Simulation summary

At the r²SCAN level, Hf₂NbRh [P4/mmm, tetragonal] shows a formation energy of -0.46 eV per atom.

According to PBEsol, a neutral S vacancy defect in KFeSSe [P2, monoclinic] (simulation box of 32 atoms) (remark: doubtful: it relaxed to a cell whose proportions differ from the given one's by over 8%) has a net spin moment of the cell of 0.000 μB and a largest spin moment on one atom of 2.618 μB.

At the r²SCAN level, Ta2MnCo9 [P4/mmm] shows a wavelength (dip in reflectance) of 720 nm and a reflectance (dip in reflectance) of 57 %.

According to r²SCAN, Sr₂MgF₆ [P2₁/c, monoclinic] has a shear modulus of 24.4 GPa, a Young's modulus of 61.7 GPa, a Poisson ratio of 0.27, a density of 3.92 g/cm³, a hydrostatic bulk modulus of 40.2 GPa and a universal anisotropy index of 0.94.

At the r²SCAN level, Sc₃Pd₄Zn [R3̄m, rhombohedral] shows a states at the Fermi level of 0.57 per eV per atom.

According to LAK, AcAs [Fm3̄m, cubic] has a density of 7.25 g/cm³.

According to r2SCAN+rVV10, MnIrO6 [C2] has a field gradient's asymmetry (Mn) of 0.95.

According to r²SCAN, CuTiF₆ [P1̄, triclinic] has an elastic constant (C24) of -10.3 GPa, an elastic constant (C25) of 5.1 GPa, an elastic constant (C26) of -4.1 GPa, an elastic constant (C34) of 14.9 GPa, an elastic constant (C35) of -5.1 GPa and an elastic constant (C36) of -4.4 GPa.

According to r2SCAN+rVV10, hexagonal MnAs(101̄0) on antifluorite Mg₂Si(111) has a shortest distance across of 2.52 Å and an interface dipole of 1.90 eV.

At the HSE06+SOC level, AuGeP [C2] shows a undoped Seebeck coefficient (300 K) of 60 μV/K, a undoped Seebeck coefficient (600 K) of 61 μV/K and a undoped Seebeck coefficient (900 K) of 56 μV/K.

According to GFN1-xTB (tight binding), Sn5Si2C [P3m1] has a volume of 25.4 Å³ per atom.

At the r2SCAN+rVV10 with HSE06 band edges level, Cd vacancy in Cd3TeS2 [Fdd2] (site 16b at 0.02 0.08 0.51) shows a zero phonon line (electron capture at charge +2) of 0.97 eV and a relaxation energy (electron capture at charge +2) of 1.37 eV.

At the HISS level, the (010) InGa₂Al₂Sb₅ surface [Cm, monoclinic] (8.8-Å-thick slab) shows a calculated smallest direct gap of 1.612 eV.

At the HSE06 level, a complex of a Hf dopant on a Ge site and a N dopant on an O site in α-quartz GeO₂ (remark: the host may rearrange around Hf_Ge–N_O(+2)) shows a net spin moment (charge +2) of 1 μB.

At the PBEsol level, Cd₂Zn₃Se₃Te₂ [Cm, monoclinic] shows a hole mass (harmonic mean over directions) of 0.171 m_e.

According to r²SCAN, a complex of an Al dopant on a Si site and a F dopant on a C site in 4H-SiC [P6₃mc, hexagonal] has a binding energy (positive if they attract) (Al_Si(-1) + F_C(+3) → Al_Si–F_C(+2)) of 2.16 eV and a binding energy (positive if they attract) (Al_Si(-1) + F_C(+1) → Al_Si–F_C(0)) of 1.45 eV.

According to r²SCAN, Mg₃Ag₂Ga [P4/mmm, tetragonal] has an absorption of a small sphere in water (400 to 700 nm) of 9.6 μm²/μm³ and an absorption of a small sphere in water (700 to 1350 nm) of 2.3 μm²/μm³.

At the r²SCAN level, Fe(IO₃)₃ [P6₃, hexagonal] shows a mean electron effective mass of 18.00 electron masses.

At the HSE06 level, B on N's site next to N on B's site in h-BN [P63/mmc] (remark: B_N(+1) may not be converged; N_B(+2) may not be converged) shows a binding energy (positive if they attract) (Fermi level at the valence band's top) of 4.52 eV.

At the r²SCAN level, ZrTiB₄ [P6/mmm, hexagonal] shows an electrons per atom (filled shells, Zr 4d) of 3.0, a band centre from the Fermi level (filled shells, Zr 4d) of -3.68 eV, an electrons per atom (filled shells, Ti 3d) of 2.8, a band centre from the Fermi level (filled shells, Ti 3d) of -3.33 eV, an electrons per atom (filled shells, B 2p) of 2.5 and a band centre from the Fermi level (filled shells, B 2p) of -5.06 eV.

At the r²SCAN level, MgAg4 [Immm] shows an interband ε2 (0.5 eV) of 77, an interband ε2 (0.75 eV) of 32, an interband ε2 (1 eV) of 12, an interband ε2 (1.25 eV) of 7.0, an interband ε2 (1.5 eV) of 4.4 and an interband ε2 (2 eV) of 2.9.

At the r2SCAN and HSE06 level, pyrochlore Gd₂Hf₂O₇ shows an electronic permittivity of 4.06, an ionic permittivity of 30.9, a refractive index of 2.01, a birefringence of 0.000, a reflectance below the gap of 0.113 and an electronic polarisability of 17.6 Å³ per formula unit.

At the r²SCAN level, NaTiIO₆ [P3̄1c, trigonal] shows a volume of 12.9 Å³ per atom.

At the r2SCAN+rVV10 level, Ag(111) deposited on ZrO₂(001) (baddeleyite structure) (remark: this method failed a lab check: a work of adhesion's change between two substrates) shows a work of separation of 0.75 J/m², a work of adhesion (at most twice the metal's surface energy) of 0.75 J/m² and a contact angle of 113 degrees. In the lab, Ag on ZrO2 shows a work of adhesion of 0.43 J/m² (liquid metal).

At the r2SCAN with HSE06 band edges level, a N dopant on a Ge site in cubic antiperovskite Ca₃GeO shows a unpaired electrons (charge +1) of 0.00 and a unpaired electrons (charge 0) of 1.

According to r2SCAN+rVV10, cubic ScF₃(110) on spinel ZnAl₂S₄(110) has a work of separation of 0.967 J/m², a shortest distance across of 1.80 Å and an interface dipole of 0.630 eV.

At the HSE06+BSE level, SrMnCl₄ [P2/m, monoclinic] (constrained to the CaMnCl₄ lattice) shows a binding energy of the lowest direct exciton of 0.948 eV and a refractive index at 589 nm with excitons of 1.804.

At the PBEsol level, WNi [P4/mmm, tetragonal] (constrained to the WIr lattice) shows a net magnetic moment of 0.00 μB per atom.

At the r²SCAN level, Sr₂Pd₃Bi [R3̄m, rhombohedral] shows an absorption of a small sphere in water (400 to 700 nm) of 28 μm²/μm³ and an absorption of a small sphere in water (700 to 1350 nm) of 6.8 μm²/μm³.

According to r²SCAN, Ga₃SiCN₃ [Pm, monoclinic] has a mean Bader basin volume (Ga) of 9.4 Å³, a mean Bader basin volume (Si) of 3.9 Å³, a mean Bader basin volume (C) of 16.0 Å³ and a mean Bader basin volume (N) of 13.4 Å³.

According to r2SCAN+rVV10, LaTe₂ [P4/nmm, tetragonal] has a states at the Fermi level of 0.19 per eV per atom.

At the HISS level, NaIBr [Cm, monoclinic] (remark: doubtful) shows a mean electron effective mass of 0.35 electron masses.